Computed values

We ran r²SCAN+rVV10 on Cu₂In₂Te₃S (C2) and found that its pressure derivative of the band gap is 50.5 meV/GPa, its theoretical band gap volume deformation potential is -2.88 eV, its theoretical volume deformation potential of the minimum direct band gap is -2.88 eV and its B is 57.1 GPa.

When amorphous 63SiO₂-37ZnO (mol%) is calculated with r²SCAN+rVV10 (remark: a learned potential made the glass; this method failed its lab check; its conductivities tend to be low), the thermal conductivity (Allen-Feldman, 300 K) is 0.738 W m-1 K-1 and the 300 K thermal diffusivity is 0.376 mm²/s.

We ran PBEsol+SOC on the nickel platinum fluoride NiPtF₆ (R3̄) (-1.5% (101̄0) biaxial strain) and found that its net spin moment is 0.25 μB/atom. In experiments on unstrained NiPtF6 (LiSbF6 type, R-3), the saturation moment per atom is 0.136 μB (4.2 K, magnetization vs 1/H).

When CuNi2(PO4)2 (P-1) is calculated with r²SCAN+U shifted to the HSE06 gap, the photon energy at which the direct absorption coefficient reaches 1 μm⁻¹ is 4.03 eV, the theoretical excess of the optical onset over the energy gap is 0.13 eV, the photon energy at which the direct absorption coefficient reaches 10 μm⁻¹ is 4.30 eV, the 589 nm absorption coefficient due to k-conserving transitions is 0.00 per μm and the theoretical maximum power conversion efficiency of a 0.5 μm thick solar cell from direct absorption is 0.0 %.

When Nb₄CTe₅ (C2/m) is calculated with r2SCAN, the mean ε2 over 800–2500 nm (interband only, no Drude term) is 21.

When the barium cerium protactinium antimonide Ba₂CePaSb₄ (P2/m) is calculated with r²SCAN+rVV10, the modulus of the Ce atomic spin moment with SO coupling is 0.99 μB.

We ran r²SCAN+U on rutile manganese dioxide and found that its net spin moment is 0.00 μB/atom.

When the calcium rhodium antimonide CaRhSb (Pnma) is calculated with r2SCAN, the worst-axis ρ0λ is 27.1 ×10⁻¹⁶ Ω m².

We ran r2SCAN on Heusler GdPd₂In (+2% biaxial strain parallel to (001), zero out-of-plane strain) (remark: without LO-TO splitting) and found that its ω_max(Γ) is 132 1/cm.

We ran HSE12 on CsKInBi intermetallic (R3m) and found that its average volume per atom is 45.0 Å^3/atom.

When IrRu (Pmmn) is calculated with PBEsol, the density of electronic states g(E) within roughly 0.2 eV on either side of the Fermi level is 0.881 states/eV per atom, the intraband plasma frequency ωp (isotropic average) is 9.559 eV and the mean ρ0 × λ over crystal directions is 4.182 10⁻¹⁶ Ω m².

When molybdenum triboride (R3̄m) (+0.8% (0001) biaxial strain) is calculated with SCAN+rVV10, the theoretical band gap is 0.00 eV.

When boron thiophosphate (I222) (at a temperature of 300 K) is calculated with r²SCAN+rVV10, the frequency below which phonons contribute 50% of κL in 100 nm grains is 167 1/cm and the frequency below which phonons contribute 90% of κL in 100 nm grains is 289 1/cm.

When the samarium titanium antimonide Sm₃TiSb₅ (P6₃/mcm) is calculated with r²SCAN+rVV10, the reflectance dip wavelength is 490 nm and the reflectance at the local minimum of the reflection spectrum is 47 %.

When cubic Fe(100) deposited on monoclinic Ba₂ZnO₃(001) is calculated with r²SCAN+rVV10 (remark: this method failed a lab check: work of separation), the interfacial work of separation is 1.19 J/m².

We ran r²SCAN+rVV10 on Ag₂SnBi intermetallic (Pbcm) and found that its average volume per atom is 23.9 Å^3/atom.